Calculations on TiV3Zn2C2 (space group P3m1) with r2SCAN yield a modulus of rigidity of 104 GPa, an elastic modulus of 256 GPa, a ν of 0.24, a ρ of 6.03 g/cm^3, a bulk modulus of elasticity of 161 GPa and a universal anisotropy index A^U of 0.07.
Calculations on Ba2In4PdRh (space group Amm2) with r2SCAN yield a modulus of rigidity of 23.0 GPa, an elastic modulus of 58.8 GPa, a ν of 0.28, a ρ of 7.34 g/cm^3, a bulk modulus of elasticity of 39.0 GPa and a universal anisotropy index A^U of 1.3.